Task: estimate the PET-MAD-S 1.6 (machine-learned potential) result for SiGe (No. 160).
Answer: unit cell volume (hexagonal axes) 513.4 Å³, number of formula units Z 12 and volume per atom 21.39 Å³

Q: What does r²SCAN give for BaNiSn3 (No. 107)?
A: The cell volume V (10 atoms) is 256.2 Å³.

Q: What does LDA give for WMoS2Te2 (No. 187)?
A: The volume of the unit cell is 121.5 Å³ and the number of atoms in the cell is 6.

Q: What does r2SCAN-L give for Mg3HgAg2 (No. 123)?
A: The unit-cell volume is 113.8 Å³ and the number of formula units Z is 1.

Task: estimate the LDA result for CBiO3 (No. 166).
Answer: cell volume V (hexagonal axes) 382.2 Å³ and number of atoms in the cell 30

Q: What does LDA give for ZrTaAl2 (No. 123)?
A: The conventional cell volume is 68.47 Å³ and the number of atoms in the cell is 4.

Q: What does PBEsol give for ScCo2NiC (No. 123)?
A: The unit cell volume is 54.14 Å³ and the number of formula units Z is 1.

Q: What does LDA give for Ge2Si3C3 (P3m1)?
A: The unit cell volume (Z = 1) is 98.72 Å³.